DFT results

r2SCAN's harmonic phonons, and in part a learned potential's expansion of a structure that it relaxed and DFT didn't predicts that zinc-blende BeS [F-43m] has a zero-point renormalization of the band gap (r2SCAN phonons) of -185 meV, a zero-point plus thermal band-gap renormalisation at 300 K (r²SCAN phonons) of -228 meV and a temperature derivative of the energy gap at T ≈ 300 K, with r²SCAN phonons of -0.284 meV/K.